| compound | symmetry | system | theory | result |
|---|---|---|---|---|
| ZnTiF6 | R-3 | - | r2SCAN | position of the strongest infrared absorption band 542 1/cm; infrared intensity I_IR of the strongest IR-active phonon 1822 km/mol; IR intensity summed over all modes 3768 km/mol; highest polar longitudinal optical phonon frequency 716 1/cm |
| gamma′-Co₄N | - | - | mBEEF | computed band gap 0.00 eV |
| Ba2Cd(HPO4)2(H2PO4)2 | P21/c | - | r2SCAN | G 25.2 GPa; Young's modulus of elasticity 66.2 GPa; ν 0.32; D_calc 3.82 g cm⁻³; bulk modulus B 56.7 GPa; universal anisotropy index A^U 0.56 |
| rhombohedral MgMn₂(BO₃)₂ | R-3 | T = 600 K | r2SCAN+U | phonon thermal conductivity (κ_ph) 2.4 W m⁻¹ K⁻¹; isotopically pure lattice thermal conductivity 2.5 W m⁻¹ K⁻¹; κ_L at 100 nm grain size 2.2 W m⁻¹ K⁻¹; lattice heat diffusivity 0.66 mm²/s; C_V per unit volume 3.64 MJ/(m³ K); heat-capacity-weighted mean anharmonic linewidth relative to frequency (%) 5.9 |
| orthorhombic CsAg₂BrCl₂ | Cmcm | - | PBEsol | hole conductivity effective mass (directional harmonic mean) 1.414 m₀ |
| cubic AgNi₅Te₈ | F-43m | - | r2SCAN | σ_abs/V for a small spherical nanoparticle in water at λ = 400–700 nm 25 μm²/μm³; σ_abs/V for a small spherical nanoparticle in water at λ = 700–1350 nm 6.7 μm²/μm³ |
| rhombohedral Ca₂Hf₇O₁₆ | R-3 | Hf-site Al, 18f site at (0.0, 0.37, 0.89) | r2SCAN with HSE06 band edges | photoluminescence linewidth at 300 K for recombination of a conduction-band electron with the defect in charge state 0 0.72 eV |
| anti-Ruddlesden-Popper Ca4Sb2O | I4/mmm | - | r2SCAN+rVV10 | heat of formation -1.88 eV/atom |